Task: estimate the r2SCAN+rVV10 result for monoclinic AsCuO₆V (space group Cc) (remark: another spin order may be lower).
Answer: total spin moment 1.00 μB per formula unit

Task: estimate the r²SCAN result for monoclinic K₃LiO₆Pu₂ (space group C2/m).
Answer: total spin moment 0.00 μB per formula unit